r2SCAN+rVV10 with HSE06 band edges run on CdZnTe2(100) [zincblende (110)]/ScPdSb(110) junction finished: valence offset (film less substrate) = -1.46 eV, conduction offset (film less substrate) = -0.33 eV
r²SCAN run on MgHfZnGa (No. 47) finished: unscreened plasma energy of free electrons = 5.01 eV, least unscreened plasma energy over polarisations = 4.43 eV, lowest plasmon = 14.93 eV, sunlight absorbed by an opaque piece = 44 %, daylight through a 10 nm film = 23 %, width of hyperbolic range = 0.00 eV
r²SCAN run on Sc4TiZn5 (No. 123) finished: field gradient Vzz (Ti) = 0.90 ×10²¹ V/m², field gradient's asymmetry (Ti) = 0.97, quadrupole coupling size (Ti) = 5.35 MHz, highest NQR line (Ti) = 1.03 MHz
r²SCAN run on Ta4InAlC2 (No. 187) finished: interband ε2 (0.5 eV) = 19, interband ε2 (0.75 eV) = 23, interband ε2 (1 eV) = 25, interband ε2 (1.25 eV) = 22, interband ε2 (1.5 eV) = 24, interband ε2 (2 eV) = 13
r2SCAN+rVV10 run on ZnAl2Te2Se2 (No. 1), calculated at 600 K finished: median free path (heat carriers) = 51 nm, median speed (heat carriers) = 2.2 km/s, median lifetime (heat carriers) = 21 ps
PBEsol+DMFT run on VSn3S7Se (No. 156), ε_biax = -3% in the (0001) plane finished: largest lasting moment of a d shell in the paramagnet = 1.095 μB, largest instantaneous moment of a d shell = 1.969 μB, mass enhancement of the quasiparticles = 2.007
HSE06 run on La2AlVO6 (No. 14) finished: theoretical band gap = 2.77 eV
r2SCAN with HSE06 band edges run on LiBeN2H5F4 (No. 33), S at the F position (S_F), 4a position, fractional coordinates 0.2, 0.89, 0.8, equilibrated with the crystal's decomposition phases finished: formation energy with Fermi level at valence band top (charge +1) = -0.76 eV, formation energy with Fermi level at valence band top (charge 0) = 2.52 eV, formation energy with Fermi level at valence band top (charge -1) = 5.46 eV
r2SCAN+rVV10 run on Ba2ZnSe3 (No. 62), (100) face, top layer a half layer of Ba, then Se, from the bulk band edges finished: surface ionization energy = 4.64 eV
r2SCAN+U+rVV10 run on LiVI4 (No. 2) finished: exfoliation energy = 13.7 meV/Å², exfoliation energy = 66 meV/atom, layer ionisation energy = 6.23 eV
r2SCAN+U run on orthorhombic SmCoO3 finished: bulk over shear modulus = 1.97, longitudinal sound speed = 6.57 km/s, transverse sound speed = 3.62 km/s, mean sound speed = 4.03 km/s, Debye temperature = 547 K, minimum lattice thermal conductivity = 1.6 W/(m K)
r²SCAN run on Li2SrMgCl6 (No. 146) finished: nearest neighbours (Li–Cl) = 2.44 Å, nearest neighbours (Mg–Cl) = 2.52 Å, nearest neighbours (Sr–Cl) = 2.84 Å
PBEsol run on tetragonal BaO2 (No. 139), ε_biax = -4.5% in the (110) plane finished: lowest optical phonon at the zone centre (negative if imaginary) = 97.60 cm⁻¹
PBEsol run on Ta3VMn4Co8 (No. 221), ε_biax = +0.5% in the (111) plane finished: net magnetic moment = 1.44 μB/atom
HSE06 + SOC run on junction between Mg0.8125Hg0.1875S and Zn0.9375Hg0.0625Se, coherently strained to (001)-oriented GaAs finished: electron barrier from the first layer into the second = 0.025 eV, hole barrier from the first layer into the second = -1.147 eV, theoretical first layer's gap = 3.195 eV, theoretical second layer's gap = 2.073 eV
optB86b-vdW run on PdSe4S2I2 (No. 2) finished: formation energy = -0.05 eV/atom
r²SCAN run on MgCu4Sn-type LaMgNi4 finished: mean spins with what they induce (Ni) = 0.18 μB
r²SCAN run on ScCuSe2 (C2/m) finished: volume = 20.8 Å³/atom
EAM (force field) run on Ti2TaMo3 (No. 99) finished: elastic constant C44 = 99.91 GPa, Poisson's ratio (Hill average) = 0.307, longitudinal speed of sound in a polycrystal = 5.625 km/s, transverse speed of sound in a polycrystal = 2.967 km/s, elastic Debye temperature = 388.1 K
HSE06 run on LaCoN3 (No. 2) finished: sizes of the largest moments within atomic spheres (Co) = 1.32 μB, sizes of the largest moments within atomic spheres (N) = 0.17 μB
r²SCAN run on Pt2CuAl (No. 123), (001) face, top layer a half layer of CuAl, then 2 Pt finished: tensile surface stress averaged over directions = 0.9 N/m
r²SCAN run on CuMg2(PO4)2 (P-1), at 300 K finished: cubic forces at classical thermal displacements percent of harmonic = 14, four phonon percent of heat carrying phonons scattering = 5, tunnelling percent of conductivity = 2
r2SCAN shifted to the HSE06 gap run on NaCaPaO4 (Imma) finished: refractive index at 589 nm (along a) = 1.71, refractive index at 589 nm (along b) = 1.83, refractive index at 589 nm (along c) = 1.83
r2SCAN+U run on MnScTiO5 (No. 55) finished: density = 4.36 g/cm³, energy above competing phases = 76 meV/atom